Q: What does r2SCAN give for Co4As11Te in Cm, #8?
A: The formation enthalpy is -0.22 eV atom⁻¹.

Q: What does r2SCAN+rVV10 give for C11H8FeN4O7 in P-1, #2?
A: The EFG Vzz (Fe) is 13.8 ×10²¹ V/m² and the iron electric field gradient (EFG) asymmetry parameter is 0.06.

Q: What does r2SCAN give for Pt5Cu3 in P1, #1?
A: The CIELAB lightness L* is 87, the redness (a*) is 1, the color parameter b* is 4 and the CIELAB chroma is 4.

Task: estimate the r2SCAN with HSE06 band edges result for the point defect Cl_S in Ag2GeS3 in Cmc21, #36 (site 8b at 0.16 0.2 0.39, in the growth that favours it most) (remark: further charges may be stable).
Answer: formation energy at the VBM for charge state +1 -0.36 eV, formation energy at the VBM for charge state 0 0.98 eV and formation energy at the VBM for charge state -1 2.16 eV

Task: estimate the r2SCAN result for Zr2Ni2Cu in P4/mbm, #127.
Answer: imaginary part of the interband dielectric function at 0.5 eV 73, imaginary part of the interband dielectric function at 0.75 eV 56, imaginary part of the interband dielectric function at 1 eV 34, imaginary part of the interband dielectric function at 1.25 eV 25, imaginary part of the interband dielectric function at 1.5 eV 21 and imaginary part of the interband dielectric function at 2 eV 21

Q: What does r2SCAN+SOC give for YNi5 in P6/mmm?
A: The net spin magnetization is 0.27 T.

Task: estimate the MACE-MPA-0 (machine-learned potential) result for ZrTi5Ga2O2 in Amm2, #38.
Answer: volume per atom 14.2 A^3/atom

Task: estimate the HSE06 result for the point defect V_S in Ag2GaAlS4 in I-4, #82.
Answer: E(2+/0) - E_VBM 0.96 eV, E_CBM - E(2+/0) 1.75 eV, E(0/-) - E_VBM 2.21 eV and E_CBM - E(0/-) 0.49 eV

Q: What does PET-OMat-S (machine-learned potential) give for In2Al2As3Sb in Pmm2?
A: The lowest ω_opt(Γ) (< 0 if imaginary) is 45.41 cm^-1, the orientation-averaged phonon thermal conductivity at 300 K is 12.87 W/m-K and the directionally averaged lattice thermal conductivity at 300 K without isotope scattering is 12.93 W/m-K.

Task: estimate the r2SCAN result for NbNi3 in Pmmn.
Answer: reflectance (λ = 450 nm) 60 %, reflectance (λ = 550 nm) 60 %, reflectance (λ = 633 nm) 58 % and reflectance (λ = 650 nm) 58 %

Q: What does GLLB-SC give for Tl3SbS3 in R3m, #160?
A: The calculated difference between the direct and fundamental band gaps (GLLB-SC) is 0.03 eV.

Q: What does r2SCAN with HSE06 band edges give for Cd on Ag's site in AgNO3 in R3c (in equilibrium with the phases into which the crystal would decompose) (remark: further charges may be stable)?
A: The formation energy with the Fermi level at midgap is 1.03 eV.